With r2SCAN + SOC, we obtain for mobile holes (h⁺) in BaZnB2O5 in C2, #5 an absolute Seebeck coefficient S(T = 600 K) at doping level N = 1e+18 cm⁻³ of 799 μV K⁻¹, an absolute Seebeck coefficient S(T = 600 K) at doping level N = 1e+19 cm⁻³ of 600 μV K⁻¹, an absolute Seebeck coefficient S(T = 600 K) at doping level N = 1e+20 cm⁻³ of 402 μV K⁻¹ and an absolute Seebeck coefficient S(T = 600 K) at doping level N = 1e+21 cm⁻³ of 204 μV K⁻¹.
With HSE06 + SOC, we obtain for mobile holes (h⁺) in caesium hydroxide in Pnma, #62 an absolute Seebeck coefficient S(T = 600 K) at doping level N = 1e+18 cm⁻³ of 875 μV K⁻¹, an absolute Seebeck coefficient S(T = 600 K) at doping level N = 1e+19 cm⁻³ of 676 μV K⁻¹, an absolute Seebeck coefficient S(T = 600 K) at doping level N = 1e+20 cm⁻³ of 478 μV K⁻¹ and an absolute Seebeck coefficient S(T = 600 K) at doping level N = 1e+21 cm⁻³ of 280 μV K⁻¹.
Calculations on mobile holes (h⁺) in indium(II) sulfide in I4/mmm, #139 with HSE06 + SOC yield an absolute Seebeck coefficient S(T = 600 K) at doping level N = 1e+18 cm⁻³ of 530 μV K⁻¹, an absolute Seebeck coefficient S(T = 600 K) at doping level N = 1e+19 cm⁻³ of 352 μV K⁻¹, an absolute Seebeck coefficient S(T = 600 K) at doping level N = 1e+20 cm⁻³ of 172 μV K⁻¹ and an absolute Seebeck coefficient S(T = 600 K) at doping level N = 1e+21 cm⁻³ of 69 μV K⁻¹.
With HSE06 + SOC, we obtain for conduction-band electrons in YCuSeS in P3m1, #156 an absolute Seebeck coefficient S(T = 600 K) at doping level N = 1e+18 cm⁻³ of -748 μV K⁻¹, an absolute Seebeck coefficient S(T = 600 K) at doping level N = 1e+19 cm⁻³ of -550 μV K⁻¹, an absolute Seebeck coefficient S(T = 600 K) at doping level N = 1e+20 cm⁻³ of -352 μV K⁻¹ and an absolute Seebeck coefficient S(T = 600 K) at doping level N = 1e+21 cm⁻³ of -157 μV K⁻¹.
With HSE06 + SOC, we obtain for holes in Sr2InTaO6 in P21/c an absolute Seebeck coefficient S(T = 600 K) at doping level N = 1e+18 cm⁻³ of 825 μV K⁻¹, an absolute Seebeck coefficient S(T = 600 K) at doping level N = 1e+19 cm⁻³ of 627 μV K⁻¹, an absolute Seebeck coefficient S(T = 600 K) at doping level N = 1e+20 cm⁻³ of 429 μV K⁻¹ and an absolute Seebeck coefficient S(T = 600 K) at doping level N = 1e+21 cm⁻³ of 233 μV K⁻¹.
With r2SCAN + SOC, we obtain for electrons in Ba2LaNbO6 in C2/m an absolute Seebeck coefficient S(T = 600 K) at doping level N = 1e+18 cm⁻³ of -686 μV K⁻¹, an absolute Seebeck coefficient S(T = 600 K) at doping level N = 1e+19 cm⁻³ of -489 μV K⁻¹, an absolute Seebeck coefficient S(T = 600 K) at doping level N = 1e+20 cm⁻³ of -298 μV K⁻¹ and an absolute Seebeck coefficient S(T = 600 K) at doping level N = 1e+21 cm⁻³ of -137 μV K⁻¹.
Calculations on mobile holes (h⁺) in Ca2ZnP2 in Cmc2_1, #36 with r2SCAN + SOC yield an absolute Seebeck coefficient S(T = 600 K) at doping level N = 1e+18 cm⁻³ of 574 μV K⁻¹, an absolute Seebeck coefficient S(T = 600 K) at doping level N = 1e+19 cm⁻³ of 379 μV K⁻¹, an absolute Seebeck coefficient S(T = 600 K) at doping level N = 1e+20 cm⁻³ of 206 μV K⁻¹ and an absolute Seebeck coefficient S(T = 600 K) at doping level N = 1e+21 cm⁻³ of 90 μV K⁻¹.
With HSE06 + SOC, we obtain for conduction-band electrons in AgGa3As2Se2 in P-4m2, #115 an absolute Seebeck coefficient S(T = 600 K) at doping level N = 1e+18 cm⁻³ of -278 μV K⁻¹ and an absolute Seebeck coefficient S(T = 600 K) at doping level N = 1e+19 cm⁻³ of -115 μV K⁻¹.
Calculations on mobile holes (h⁺) in tungsten(IV) selenide in P-6m2, #187 with r2SCAN + SOC (remark: The undoped crystal's own electrons and holes change the coefficient by 10 μV/K or more up to 10¹⁸ per cm³ at 900 K, and the second set's often at heavier doping and lower temperature too. Those values hang on the gap, and on giving electrons and holes the same relaxation time. r2SCAN usually makes a gap too narrow. HSE06 gives these bands a gap of 1.46 eV) yield an absolute Seebeck coefficient S(T = 600 K) at doping level N = 1e+18 cm⁻³ of 623 μV K⁻¹, an absolute Seebeck coefficient S(T = 600 K) at doping level N = 1e+19 cm⁻³ of 425 μV K⁻¹, an absolute Seebeck coefficient S(T = 600 K) at doping level N = 1e+20 cm⁻³ of 235 μV K⁻¹ and an absolute Seebeck coefficient S(T = 600 K) at doping level N = 1e+21 cm⁻³ of 74 μV K⁻¹.
With HSE06 + SOC, we obtain for conduction-band electrons in lanthanum yttriate in Imma, #74 an absolute Seebeck coefficient S(T = 600 K) at doping level N = 1e+18 cm⁻³ of -558 μV K⁻¹, an absolute Seebeck coefficient S(T = 600 K) at doping level N = 1e+19 cm⁻³ of -361 μV K⁻¹, an absolute Seebeck coefficient S(T = 600 K) at doping level N = 1e+20 cm⁻³ of -178 μV K⁻¹ and an absolute Seebeck coefficient S(T = 600 K) at doping level N = 1e+21 cm⁻³ of -71 μV K⁻¹.
With r2SCAN + SOC, we obtain for electrons in Sr2CaMoO6 in Pmmn an absolute Seebeck coefficient S(T = 600 K) at doping level N = 1e+18 cm⁻³ of -722 μV K⁻¹, an absolute Seebeck coefficient S(T = 600 K) at doping level N = 1e+19 cm⁻³ of -523 μV K⁻¹, an absolute Seebeck coefficient S(T = 600 K) at doping level N = 1e+20 cm⁻³ of -328 μV K⁻¹ and an absolute Seebeck coefficient S(T = 600 K) at doping level N = 1e+21 cm⁻³ of -152 μV K⁻¹.
With HSE06 + SOC, we obtain for conduction-band electrons in Nb2NiSe2S4 in C2/m, #12 an absolute Seebeck coefficient S(T = 600 K) at doping level N = 1e+20 cm⁻³ of -5 μV K⁻¹.
With r2SCAN + SOC, we obtain for conduction-band electrons in CaMgNiH4 in P2_13, #198 an absolute Seebeck coefficient S(T = 600 K) at doping level N = 1e+18 cm⁻³ of -812 μV K⁻¹, an absolute Seebeck coefficient S(T = 600 K) at doping level N = 1e+19 cm⁻³ of -613 μV K⁻¹, an absolute Seebeck coefficient S(T = 600 K) at doping level N = 1e+20 cm⁻³ of -415 μV K⁻¹ and an absolute Seebeck coefficient S(T = 600 K) at doping level N = 1e+21 cm⁻³ of -220 μV K⁻¹.
With r2SCAN + SOC, we obtain for mobile holes (h⁺) in BiIrS in P2_13, #198 (remark: The undoped crystal's own electrons and holes change the coefficient by 10 μV/K or more up to 10¹⁹ per cm³ at 900 K, and the second set's often at heavier doping and lower temperature too. Those values hang on the gap, and on giving electrons and holes the same relaxation time. r2SCAN usually makes a gap too narrow. HSE06 gives these bands a gap of 1.20 eV) an absolute Seebeck coefficient S(T = 600 K) at doping level N = 1e+18 cm⁻³ of 627 μV K⁻¹, an absolute Seebeck coefficient S(T = 600 K) at doping level N = 1e+19 cm⁻³ of 437 μV K⁻¹, an absolute Seebeck coefficient S(T = 600 K) at doping level N = 1e+20 cm⁻³ of 245 μV K⁻¹ and an absolute Seebeck coefficient S(T = 600 K) at doping level N = 1e+21 cm⁻³ of 85 μV K⁻¹.
With HSE06 + SOC, we obtain for mobile holes (h⁺) in Cu2InBS4 in I-4, #82 an absolute Seebeck coefficient S(T = 600 K) at doping level N = 1e+18 cm⁻³ of 787 μV K⁻¹, an absolute Seebeck coefficient S(T = 600 K) at doping level N = 1e+19 cm⁻³ of 589 μV K⁻¹, an absolute Seebeck coefficient S(T = 600 K) at doping level N = 1e+20 cm⁻³ of 391 μV K⁻¹ and an absolute Seebeck coefficient S(T = 600 K) at doping level N = 1e+21 cm⁻³ of 196 μV K⁻¹.
With HSE06 + SOC, we obtain for mobile holes (h⁺) in C4H12N12Na2O6 in C2/m, #12 an absolute Seebeck coefficient S(T = 600 K) at doping level N = 1e+18 cm⁻³ of 742 μV K⁻¹, an absolute Seebeck coefficient S(T = 600 K) at doping level N = 1e+19 cm⁻³ of 543 μV K⁻¹, an absolute Seebeck coefficient S(T = 600 K) at doping level N = 1e+20 cm⁻³ of 344 μV K⁻¹ and an absolute Seebeck coefficient S(T = 600 K) at doping level N = 1e+21 cm⁻³ of 142 μV K⁻¹.
Calculations on conduction-band electrons in SrZn(CO3)2 in R-3, #148 with HSE06 + SOC yield an absolute Seebeck coefficient S(T = 600 K) at doping level N = 1e+18 cm⁻³ of -581 μV K⁻¹, an absolute Seebeck coefficient S(T = 600 K) at doping level N = 1e+19 cm⁻³ of -384 μV K⁻¹, an absolute Seebeck coefficient S(T = 600 K) at doping level N = 1e+20 cm⁻³ of -195 μV K⁻¹ and an absolute Seebeck coefficient S(T = 600 K) at doping level N = 1e+21 cm⁻³ of -61 μV K⁻¹.
With HSE06 + SOC, we obtain for mobile holes (h⁺) in Ti3Pt4Sb4 in I-42m, #121 an absolute Seebeck coefficient S(T = 600 K) at doping level N = 1e+18 cm⁻³ of 727 μV K⁻¹, an absolute Seebeck coefficient S(T = 600 K) at doping level N = 1e+19 cm⁻³ of 529 μV K⁻¹, an absolute Seebeck coefficient S(T = 600 K) at doping level N = 1e+20 cm⁻³ of 333 μV K⁻¹ and an absolute Seebeck coefficient S(T = 600 K) at doping level N = 1e+21 cm⁻³ of 154 μV K⁻¹.
With r2SCAN + SOC, we obtain for holes in Ag2CdSnS4 in Pmn21 (remark: The undoped crystal's own electrons and holes change the coefficient by 10 μV/K or more up to 10¹⁹ per cm³ at 900 K, and the second set's often at heavier doping and lower temperature too. Those values hang on the gap, and on giving electrons and holes the same relaxation time. r2SCAN usually makes a gap too narrow. HSE06 gives these bands a gap of 1.41 eV) an absolute Seebeck coefficient S(T = 600 K) at doping level N = 1e+18 cm⁻³ of 621 μV K⁻¹, an absolute Seebeck coefficient S(T = 600 K) at doping level N = 1e+19 cm⁻³ of 427 μV K⁻¹, an absolute Seebeck coefficient S(T = 600 K) at doping level N = 1e+20 cm⁻³ of 241 μV K⁻¹ and an absolute Seebeck coefficient S(T = 600 K) at doping level N = 1e+21 cm⁻³ of 116 μV K⁻¹.
With r2SCAN + SOC, we obtain for conduction-band electrons in Ga7S10 in R32, #155 an absolute Seebeck coefficient S(T = 600 K) at doping level N = 1e+18 cm⁻³ of -675 μV K⁻¹, an absolute Seebeck coefficient S(T = 600 K) at doping level N = 1e+19 cm⁻³ of -477 μV K⁻¹, an absolute Seebeck coefficient S(T = 600 K) at doping level N = 1e+20 cm⁻³ of -280 μV K⁻¹ and an absolute Seebeck coefficient S(T = 600 K) at doping level N = 1e+21 cm⁻³ of -93 μV K⁻¹.
With r2SCAN + SOC, we obtain for mobile holes (h⁺) in Ca4N2S in Cmcm, #63 an absolute Seebeck coefficient S(T = 600 K) at doping level N = 1e+18 cm⁻³ of 687 μV K⁻¹, an absolute Seebeck coefficient S(T = 600 K) at doping level N = 1e+19 cm⁻³ of 489 μV K⁻¹, an absolute Seebeck coefficient S(T = 600 K) at doping level N = 1e+20 cm⁻³ of 294 μV K⁻¹ and an absolute Seebeck coefficient S(T = 600 K) at doping level N = 1e+21 cm⁻³ of 119 μV K⁻¹.
Calculations on conduction-band electrons in HgIn4As4Se in R3m, #160 with r2SCAN + SOC (remark: The undoped crystal's own electrons and holes change the coefficient by 10 μV/K or more up to 10¹⁸ per cm³ at 600 K and up to 10¹⁹ at 900 K, and the second set's often at heavier doping and lower temperature too. Those values hang on the gap, and on giving electrons and holes the same relaxation time. r2SCAN can close a real gap) yield an absolute Seebeck coefficient S(T = 600 K) at doping level N = 1e+18 cm⁻³ of -87 μV K⁻¹ and an absolute Seebeck coefficient S(T = 600 K) at doping level N = 1e+19 cm⁻³ of -69 μV K⁻¹.
With HSE06 + SOC, we obtain for conduction-band electrons in cadmium diphosphate in P-1, #2 an absolute Seebeck coefficient S(T = 600 K) at doping level N = 1e+18 cm⁻³ of -477 μV K⁻¹, an absolute Seebeck coefficient S(T = 600 K) at doping level N = 1e+19 cm⁻³ of -282 μV K⁻¹ and an absolute Seebeck coefficient S(T = 600 K) at doping level N = 1e+20 cm⁻³ of -112 μV K⁻¹.
With r2SCAN + SOC, we obtain for conduction-band electrons in Ag(XeF2)2(PF6) in I4/mcm, #140 an absolute Seebeck coefficient S(T = 600 K) at doping level N = 1e+18 cm⁻³ of -697 μV K⁻¹, an absolute Seebeck coefficient S(T = 600 K) at doping level N = 1e+19 cm⁻³ of -499 μV K⁻¹, an absolute Seebeck coefficient S(T = 600 K) at doping level N = 1e+20 cm⁻³ of -305 μV K⁻¹ and an absolute Seebeck coefficient S(T = 600 K) at doping level N = 1e+21 cm⁻³ of -132 μV K⁻¹.
With r2SCAN + SOC, we obtain for mobile holes (h⁺) in AgCuGa2Te2Se2 in C2, #5 (remark: The undoped crystal's own electrons and holes change the coefficient by 10 μV/K or more up to 10¹⁸ per cm³ at 600 K and up to 10¹⁹ at 900 K, and the second set's often at heavier doping and lower temperature too. Those values, of which some even have their sign reversed, hang on the gap, and on giving electrons and holes the same relaxation time. r2SCAN usually makes a gap too narrow. HSE06 gives these bands a gap of 1.07 eV) an absolute Seebeck coefficient S(T = 600 K) at doping level N = 1e+18 cm⁻³ of 539 μV K⁻¹, an absolute Seebeck coefficient S(T = 600 K) at doping level N = 1e+19 cm⁻³ of 388 μV K⁻¹, an absolute Seebeck coefficient S(T = 600 K) at doping level N = 1e+20 cm⁻³ of 212 μV K⁻¹ and an absolute Seebeck coefficient S(T = 600 K) at doping level N = 1e+21 cm⁻³ of 97 μV K⁻¹.
With HSE06 + SOC, we obtain for mobile holes (h⁺) in olivine-type LiScGeO4 an absolute Seebeck coefficient S(T = 600 K) at doping level N = 1e+18 cm⁻³ of 769 μV K⁻¹, an absolute Seebeck coefficient S(T = 600 K) at doping level N = 1e+19 cm⁻³ of 571 μV K⁻¹, an absolute Seebeck coefficient S(T = 600 K) at doping level N = 1e+20 cm⁻³ of 373 μV K⁻¹ and an absolute Seebeck coefficient S(T = 600 K) at doping level N = 1e+21 cm⁻³ of 183 μV K⁻¹.
Calculations on mobile holes (h⁺) in ErHCl in R-3m, #166 with r2SCAN + SOC (remark: The undoped crystal's own electrons and holes change the coefficient by 10 μV/K or more up to 10²⁰ per cm³ at 300 K, up to 10²⁰ at 600 K and up to 10²¹ at 900 K, and the second set's often at heavier doping and lower temperature too. Those values, of which some even have their sign reversed, hang on the overlap, and on giving electrons and holes the same relaxation time. r2SCAN can close a real gap. In the DFT code and without spin-orbit coupling, HSE06 gives these bands no gap) yield an absolute Seebeck coefficient S(T = 600 K) at doping level N = 1e+18 cm⁻³ of -33 μV K⁻¹, an absolute Seebeck coefficient S(T = 600 K) at doping level N = 1e+19 cm⁻³ of -33 μV K⁻¹, an absolute Seebeck coefficient S(T = 600 K) at doping level N = 1e+20 cm⁻³ of -31 μV K⁻¹ and an absolute Seebeck coefficient S(T = 600 K) at doping level N = 1e+21 cm⁻³ of 12 μV K⁻¹.
With HSE06 + SOC, we obtain for conduction-band electrons in molybdic oxide in Pc, #7 an absolute Seebeck coefficient S(T = 600 K) at doping level N = 1e+18 cm⁻³ of -731 μV K⁻¹, an absolute Seebeck coefficient S(T = 600 K) at doping level N = 1e+19 cm⁻³ of -532 μV K⁻¹, an absolute Seebeck coefficient S(T = 600 K) at doping level N = 1e+20 cm⁻³ of -336 μV K⁻¹ and an absolute Seebeck coefficient S(T = 600 K) at doping level N = 1e+21 cm⁻³ of -156 μV K⁻¹.
Calculations on conduction-band electrons in β-BaHf(PO4)2 with r2SCAN + SOC yield an absolute Seebeck coefficient S(T = 600 K) at doping level N = 1e+18 cm⁻³ of -565 μV K⁻¹, an absolute Seebeck coefficient S(T = 600 K) at doping level N = 1e+19 cm⁻³ of -368 μV K⁻¹, an absolute Seebeck coefficient S(T = 600 K) at doping level N = 1e+20 cm⁻³ of -183 μV K⁻¹ and an absolute Seebeck coefficient S(T = 600 K) at doping level N = 1e+21 cm⁻³ of -46 μV K⁻¹.
Calculations on mobile holes (h⁺) in BaAu2GeSeS3 in P1, #1 with r2SCAN + SOC (remark: The undoped crystal's own electrons and holes change the coefficient by 10 μV/K or more up to 10¹⁸ per cm³ at 900 K, and the second set's often at heavier doping and lower temperature too. Those values hang on the gap, and on giving electrons and holes the same relaxation time. r2SCAN usually makes a gap too narrow. HSE06 gives these bands a gap of 1.44 eV) yield an absolute Seebeck coefficient S(T = 600 K) at doping level N = 1e+18 cm⁻³ of 524 μV K⁻¹, an absolute Seebeck coefficient S(T = 600 K) at doping level N = 1e+19 cm⁻³ of 327 μV K⁻¹, an absolute Seebeck coefficient S(T = 600 K) at doping level N = 1e+20 cm⁻³ of 145 μV K⁻¹ and an absolute Seebeck coefficient S(T = 600 K) at doping level N = 1e+21 cm⁻³ of 36 μV K⁻¹.
With r2SCAN + SOC, we obtain for conduction-band electrons in W3MoTe2Se6 in P-6m2, #187 (remark: The undoped crystal's own electrons and holes change the coefficient by 10 μV/K or more up to 10¹⁹ per cm³ at 900 K, and the second set's often at heavier doping and lower temperature too. Those values hang on the gap, and on giving electrons and holes the same relaxation time. r2SCAN usually makes a gap too narrow. HSE06 gives these bands a gap of 1.08 eV) an absolute Seebeck coefficient S(T = 600 K) at doping level N = 1e+18 cm⁻³ of -672 μV K⁻¹, an absolute Seebeck coefficient S(T = 600 K) at doping level N = 1e+19 cm⁻³ of -482 μV K⁻¹, an absolute Seebeck coefficient S(T = 600 K) at doping level N = 1e+20 cm⁻³ of -286 μV K⁻¹ and an absolute Seebeck coefficient S(T = 600 K) at doping level N = 1e+21 cm⁻³ of -109 μV K⁻¹.
With r2SCAN + SOC, we obtain for conduction-band electrons in CaY2F8 in Fmm2, #42 an absolute Seebeck coefficient S(T = 600 K) at doping level N = 1e+18 cm⁻³ of -526 μV K⁻¹, an absolute Seebeck coefficient S(T = 600 K) at doping level N = 1e+19 cm⁻³ of -330 μV K⁻¹, an absolute Seebeck coefficient S(T = 600 K) at doping level N = 1e+20 cm⁻³ of -149 μV K⁻¹ and an absolute Seebeck coefficient S(T = 600 K) at doping level N = 1e+21 cm⁻³ of -53 μV K⁻¹.